First-principles data

Task: estimate the r2SCAN+rVV10 result for CaYAuTe3 (Cmcm).
Answer: formation energy -1.31 eV per atom

Q: What does rev-vdW-DF2 give for Re2S3Te (Pm)?
A: The formation energy is -0.33 eV per atom.

Task: estimate the r²SCAN result for TiV$_6$Sn$_6$ intermetallic (P6/mmm, no. 191).
Answer: formation energy -0.15 eV per atom

Task: estimate the PET-OMat-S (machine-learned potential) result for MgRhSb (F-43m).
Answer: formation energy -0.51 eV per atom

Task: estimate the r²SCAN result for Sc$_2$O$_3$ (scandium oxide) (R$\bar{3}$c, no. 167).
Answer: formation energy -3.83 eV per atom
Measurements on Sc2O3 (cubic, Ia-3) find a formation enthalpy of -1909 kJ/mol, or -3.957 eV/atom.

Task: estimate the r²SCAN result for CoIn2 (I4/mcm) (remark: doubtful).
Answer: formation energy 0.05 eV per atom

Q: What does r²SCAN give for Ge$_2$O$_3$ (P2$_1$/c, no. 14)?
A: The formation energy is -1.43 eV per atom.

Q: What does GGA-PBEsol give for K$_2$YBiTe$_4$ (potassium yttrium bismuth telluride) (P2/m, no. 10)?
A: The formation energy is -1.00 eV per atom.

Task: estimate the LDA result for ordered AuIn$_{0.5}$Ga$_{0.5}$Te$_2$ (I$\bar{4}$2m, no. 121) (remark: doubtful: it includes the strain energy of another functional's geometry).
Answer: formation energy -0.17 eV per atom

Task: estimate the r2SCAN+rVV10 result for Mn$_3$RuSb$_4$ (manganese ruthenium antimonide) (P$\bar{3}$m1, no. 164).
Answer: formation energy -0.23 eV per atom

Task: estimate the r²SCAN result for TiMoC2 (P63/mmc).
Answer: formation energy -0.63 eV per atom

Q: What does HSE06 give for Y3As2Bi (P-3m1)?
A: The formation energy is -1.57 eV per atom.

Q: What does PET-OMat-S (machine-learned potential) give for In2Al4N3As3 (P3m1)?
A: The formation energy is -0.28 eV per atom.

Q: What does r2SCAN+rVV10 give for K$_6$FeS$_4$ (potassium iron sulfide) (P6$_3$mc, no. 186)?
A: The formation energy is -1.19 eV per atom.

Q: What does r2SCANh give for Cs$_2$CdGe$_3$Se$_8$ (P2$_1$2$_1$2$_1$, no. 19)?
A: The formation energy is -0.78 eV per atom.

Q: What does r2SCAN+rVV10 give for AuGeSb$_2$ (I$\bar{4}$2d, no. 122)?
A: The formation energy is 0.09 eV per atom.